Computed values

At the r2SCAN level, La4GaSnO in Cmcm, No. 63 shows a 5d-projected local density of states at the Fermi level per eV per lanthanum atom of 0.96, a 4f-projected local density of states at the Fermi level per eV per lanthanum atom of 0.10, a 4s-projected local density of states at the Fermi level per eV per gallium atom of 0.014, a 4p-projected local density of states at the Fermi level per eV per gallium atom of 0.32, a 5s-projected local density of states at the Fermi level per eV per tin atom of 0.007 and a 5p-projected local density of states at the Fermi level per eV per tin atom of 0.16. At the r2SCAN level, MgPtAgIn in F-43m shows a 5d-projected local density of states at the Fermi level per eV per platinum atom of 0.23, a 4d-projected local density of states at the Fermi level per eV per silver atom of 0.043, a 5s-projected local density of states at the Fermi level per eV per indium atom of 0.084 and a 5p-projected local density of states at the Fermi level per eV per indium atom of 0.47. According to r2SCAN, Y5Fe2 in C2/c, No. 15 has a 4d-projected local density of states at the Fermi level per eV per yttrium atom of 1.01 and a 3d-projected local density of states at the Fermi level per eV per iron atom of 0.79. According to r2SCAN, NaVSe2F2 in P21, No. 4 has a 3d-projected local density of states at the Fermi level per eV per vanadium atom of 1.61, a 4p-projected local density of states at the Fermi level per eV per selenium atom of 0.18 and a 2p-projected local density of states at the Fermi level per eV per fluorine atom of 0.13. According to r2SCAN, Sr2Pt3Al5 in Ibam, No. 72 has a 4d-projected local density of states at the Fermi level per eV per strontium atom of 0.42, a 5d-projected local density of states at the Fermi level per eV per platinum atom of 0.20 and a 3p-projected local density of states at the Fermi level per eV per aluminum atom of 0.37. At the r2SCAN level, NbNiGe in I4/mmm, No. 139 shows a 4d-projected local density of states at the Fermi level per eV per niobium atom of 0.58, a 3d-projected local density of states at the Fermi level per eV per nickel atom of 0.29, a 4s-projected local density of states at the Fermi level per eV per germanium atom of 0.014 and a 4p-projected local density of states at the Fermi level per eV per germanium atom of 0.052. At the r2SCAN level, Cr4GaGeC2 in P-6m2, No. 187 shows a 3d-projected local density of states at the Fermi level per eV per chromium atom of 0.83, a 4s-projected local density of states at the Fermi level per eV per gallium atom of 0.008, a 4p-projected local density of states at the Fermi level per eV per gallium atom of 0.13, a 4s-projected local density of states at the Fermi level per eV per germanium atom of 0.043, a 4p-projected local density of states at the Fermi level per eV per germanium atom of 0.43 and a 2p-projected local density of states at the Fermi level per eV per carbon atom of 0.094. At the r2SCAN level, Mg4In5Sn in P4/mmm shows a 5s-projected local density of states at the Fermi level per eV per indium atom of 0.12, a 5p-projected local density of states at the Fermi level per eV per indium atom of 0.42, a 5s-projected local density of states at the Fermi level per eV per tin atom of 0.16 and a 5p-projected local density of states at the Fermi level per eV per tin atom of 0.43.